Computed values

crystal & space group & functional & optical dielectric constant calculated with r2SCAN \\
\hline
Rb2NaYCl6 & Fm-3m & r2SCAN & 2.54 \\
Be2GeO4 & I-42d & r2SCAN & 3.21 \\
BaCuLaS3 & Cmcm, No. 63 & r2SCAN & 5.89 \\
O4SnZr & Cmmm, No. 65 & r2SCAN & 4.32 \\
BNbO4 & I4_1/amd, No. 141 & r2SCAN & 5.45 \\
GeO16Si7 & P3_121, No. 152 & r2SCAN & 2.44 \\
Ag4Bi2O5 & Pnna, No. 52 & r2SCAN & 6.41 \\
AlAuSe4Zn2 & I-42m, No. 121 & r2SCAN & 7.28 \\
Ca2Ge3O8 & C2/m, No. 12 & r2SCAN & 3.40 \\
AsIn3S6 & P-1, No. 2 & r2SCAN & 8.15 \\
BaGeTeO6 & P312 & r2SCAN & 3.24 \\
MgGeAs2 & I-42d & r2SCAN & 10.00 \\
CuKS3Th & Cmcm, No. 63 & r2SCAN & 5.27 \\
strontium zirconium trioxide & P2_1/c, No. 14 & r2SCAN & 3.74 \\
Au3KS2 & P-3m1, No. 164 & r2SCAN & 5.74 \\
AgBa2InTe4 & I-42m, No. 121 & r2SCAN & 8.47 \\
diyttrium tritelluride & Fddd, No. 70 & r2SCAN & 8.00 \\
Al2TeS2 & I41md & r2SCAN & 5.20 \\
Ag8Ba3S16Si4Sr & F222, No. 22 & r2SCAN & 5.76 \\
Na2Cd3Cl8 & R-3m & r2SCAN & 2.83 \\
SSe2Zn3 & Cc, No. 9 & r2SCAN & 6.08 \\